When tetragonal Rh2AgIn3 in P4/mmm, no. 123 is calculated with SevenNet-l3i5 (machine-learned potential), the unit-cell volume is 110.9 Å³, the number of atoms in the cell is 6 and the volume per atom is 18.49 Å³.

When monoclinic HfZrSe2Te2 in Cm, no. 8 is calculated with rev-vdW-DF2, the unit cell volume is 338.6 Å³, the number of atoms in the cell is 12 and the volume per atom is 28.22 Å³.

We ran PET-OMat-S (machine-learned potential) on monoclinic CuSn2Bi in P21/m, no. 11 (remark: doubtful) and found that its cell volume is 194.7 Å³ and its number of formula units Z is 2.

When monoclinic Nb2O5 in P2/m, no. 10 is calculated with SevenNet-l3i5 (machine-learned potential), the cell volume (Z = 1) is 101.1 Å³.